Simulation summary

According to DFT (r2SCAN), Sr3Zn2In in Cmmm has an imaginary part of the dielectric constant due to interband transitions at 3 eV of 4.4 and an imaginary part of the dielectric constant due to interband transitions at 5 eV of 4.7.

According to DFT (r2SCAN), Mg3Ag2Al in No. 123 has an imaginary part of the dielectric constant due to interband transitions at 0.5 eV of 105, an imaginary part of the dielectric constant due to interband transitions at 0.75 eV of 40, an imaginary part of the dielectric constant due to interband transitions at 1 eV of 43, an imaginary part of the dielectric constant due to interband transitions at 1.25 eV of 45, an imaginary part of the dielectric constant due to interband transitions at 1.5 eV of 46 and an imaginary part of the dielectric constant due to interband transitions at 2 eV of 18.